DFT results

CsK3Ta2Cl12 (P-4m2) by GGA-PBE => volume of the conventional unit cell 535.0 Å³, number of formula units Z 1, volume per atom 29.72 Å³
orthorhombic Mg4La2PtZn (#38) by r²SCAN => volume of the conventional unit cell 384.0 Å³, number of formula units Z 2
monoclinic YTi2Pd8 (#12) by r²SCAN => volume of the conventional unit cell 351.6 Å³, number of atoms in the cell 22
monoclinic RbNaCuP (#11) by HSE06 => volume of the conventional unit cell (Z = 2) 213.1 Å³
rocksalt ZrAs by GGA-PBE => volume of the conventional unit cell (8 atoms) 163.4 Å³
orthorhombic HfGeO4 (#65) by TPSS => volume of the conventional unit cell 134.5 Å³, number of formula units Z 2
trigonal Y3LuSc2O9 (#156) by r²SCAN => volume of the conventional unit cell 189.0 Å³, number of atoms in the cell 15, volume per atom 12.60 Å³
trigonal Ti3VAl2C2 (#156) by GGA-PBEsol => volume of the conventional unit cell 104.6 Å³, number of atoms in the cell 8
orthorhombic HfMo2NbN4 (#25) by PET-OMat-S (machine-learned potential) => volume of the conventional unit cell 85.11 Å³, number of formula units Z 1
ScZr2Se (Cmcm) by r²SCAN => volume of the conventional unit cell (Z = 4) 336.8 Å³, volume per atom 21.05 Å³
monoclinic CsTlP2S6 (#5) by r2SCAN+rVV10 => volume of the conventional unit cell (20 atoms) 531.8 Å³
monoclinic TiTaTe4 (#10) by r2SCAN+D4 => volume of the conventional unit cell 167.1 Å³, number of atoms in the cell 6